DFT results

DFT (r2SCAN) gives TiTaH7As4O18 (P1, #1) a unit-cell volume of 342.2 Å³ and a number of formula units Z of 1.
r2SCAN+rVV10 gives Fr2AuCl5 (I4mm) a volume of the unit cell (16 atoms) of 541.3 Å³.
r2SCAN+rVV10 gives PtTl2 (I4/mcm, #140) a conventional cell volume of 264.5 Å³, a number of formula units Z of 4 and a volume per atom of 22.04 Å³.
EAM (force field) gives PtPdAl2 (Fm-3m, #225) a volume of the conventional unit cell of 247.4 Å³ and a number of atoms in the cell of 16.
hybrid DFT (HSE06) predicts that Sn3Mg3Se5Te (P3m1, #156) has a unit cell volume of 394.1 Å³ and a number of formula units Z of 1.
DFT (r2SCAN) gives W7Si3 (P4/nmm, #129) a cell volume V of 590.8 Å³ and a number of formula units Z of 4.
DFT (r2SCAN) predicts that AgMgGaTe3 (I-42d) has a volume of the unit cell of 1519 Å³ and a number of atoms in the cell of 48.
r2SCAN+rVV10 gives Sr2PdAuSb2 (P-6m2) a cell volume V (Z = 1) of 164.4 Å³.
r2SCAN+rVV10 predicts that InGe3Te (P3m1, #156) has a cell volume V of 277.1 Å³, a number of formula units Z of 2 and a volume per atom of 27.71 Å³.
DFT (r2SCAN) predicts that InNbWN4 (P3m1, #156) has a cell volume V of 522.5 Å³ and a number of formula units Z of 6.
hybrid DFT (HSE06) gives MgZn7O8 (P3m1) a cell volume V (16 atoms) of 190.7 Å³.
DFT (r2SCAN) predicts that K2NiF4-type Sr2CrO4 has a volume of the conventional unit cell of 181.3 Å³, a number of atoms in the cell of 14 and a volume per atom of 12.95 Å³.
DFT (PBEsol) gives Cu2SnS2Te (Imm2, #44) a volume of the conventional unit cell (Z = 2) of 263.5 Å³.
PET-OMat-S (machine-learned potential) gives Cd10S2Te3Se5 (Pm, #6) a volume of the conventional unit cell of 619.2 Å³, a number of formula units Z of 1 and a volume per atom of 30.96 Å³.
r2SCAN+U gives titania(B) (C2/m, #12) a unit cell volume (24 atoms) of 286.8 Å³.
DFT (r2SCAN) predicts that Ti5FeSb2 (I4/mcm, #140) has a unit cell volume (Z = 4) of 556.2 Å³.
DFT (r2SCAN) predicts that tetratin triphosphide (R-3m, #166) has a volume of the conventional unit cell (hexagonal axes) of 489.7 Å³ and a number of formula units Z of 3.
r2SCAN+rVV10 predicts that LiBaBi (P63/mmc, #194) has a unit cell volume (6 atoms) of 198.1 Å³.
DFT (r2SCAN) predicts that BaPt2Si2 (C2/c, #15) has a cell volume V (20 atoms) of 431.0 Å³.
r2SCAN+rVV10 gives FeAl2Te4 (R-3m) a conventional cell volume (hexagonal axes) of 619.9 Å³ and a number of atoms in the cell of 21.
DFT (r2SCAN) predicts that Ca2Pd6Ge (Fm-3m) has a cell volume (36 atoms) of 649.1 Å³ and a volume per atom of 18.03 Å³.
DFT (r2SCAN) gives La4SbS3 (Pmmm, #47) a volume of the unit cell of 224.0 Å³ and a number of atoms in the cell of 8.
MACE-MPA-0 (machine-learned potential) gives IrPdO4 (Cmmm, #65) a volume of the conventional unit cell of 135.3 Å³ and a number of formula units Z of 2.
DFT (PBE) predicts that MgI2O6 (P21, #4) has a unit-cell volume of 283.5 Å³ and a number of formula units Z of 2.